Computed values

Q: What does r2SCAN+rVV10 give for ZnPtCl$_6$ (C2)?
A: The E$_{hull}$ is 0.0 meV atom⁻¹, the energy of cohesion is 2.95 eV/atom, the calculated density is 4.29 g/cm3 and the formation energy E$_f$ calculated with spin–orbit coupling (SOC) is -0.998 eV/atom.

Q: What does DFT (PBEsol) give for the (100) CaRuCoSi$_2$ surface (I$\bar{4}$m2) (12.0 Å film)?
A: The computed band-gap energy is 0.00 eV.

Q: What does DFT (r2SCAN) give for the (110) surface of MgO2 (Pa-3) (ending in O over Mg2O2, from the bulk band edges)?
A: The surface electron affinity χ is 1.70 eV.

Q: What does DFT (r2SCAN) give for Ba3Mg4Au4 (Immm)?
A: The computed fundamental gap including spin–orbit effects is 0.00 eV.

Task: estimate the DFT (r2SCAN) result for hexagonal K$_2$SiF$_6$ (P6$_3$mc).
Answer: minimum Si–F interatomic distance 1.69 angstrom and minimum K–F interatomic distance 2.78 angstrom

Task: estimate the r2SCAN with HSE06 band edges result for La on Sr's site in Sr(NO3)2 (Pa-3) (remark: further charges may be stable).
Answer: zero-phonon line for hole capture in charge state -1 4.42 eV, lattice relaxation energy for hole capture by the -1 charge state 2.41 eV, avg. phonon energy (h⁺ capture at q = -1) 46 meV, classical activation energy for non-radiative capture of a hole by the defect with charge -1 0.42 eV, PL peak position for radiative hole capture by the -1 charge state 2.02 eV and emission FWHM at 300 K for hole capture in charge state -1 0.93 eV

Q: What does Boltzmann equation in PET-MAD, on a structure that the potential relaxed and DFT didn't give for Sr$_4$Bi$_2$Te (I$\bar{4}$2d) (temperature: 300)?
A: The ratio of coherences' conductivity κ$_C$ to total lattice thermal conductivity at 300 K (Boltzmann equation, machine-learned force field) is 15.64 %, the proportion of heat-carrying phonon scattering due to 4-phonon interactions at 300 K (Peierls-Boltzmann equation, machine-learning force field) is 8.3 %, the MFP below which phonons contribute 50% of κ$_{lat}$ at 300 K (ML potential, BTE) is 14.8 nm, the lattice thermal conductivity κ$_a$ at 300 K (Boltzmann transport, ML potential) is 1.04 W m⁻¹ K⁻¹, the lattice thermal conductivity along the b axis at 300 K from the Boltzmann transport equation with a machine-learning potential is 1.04 W m⁻¹ K⁻¹ and the lattice thermal conductivity along the c axis at 300 K (BTE, MLIP) is 1.08 W m⁻¹ K⁻¹.

Q: What does HSE06 with spin–orbit coupling give for n-type conduction in Ba$_4$Ti$_3$O$_{10}$ (I4/mmm)?
A: The thermopower S with 1e+18 carriers/cm³ at 900 K is -644 μV/K, the thermopower S with 1e+19 carriers/cm³ at 900 K is -446 μV/K, the thermopower S with 1e+20 carriers/cm³ at 900 K is -250 μV/K and the thermopower S with 1e+21 carriers/cm³ at 900 K is -93 μV/K.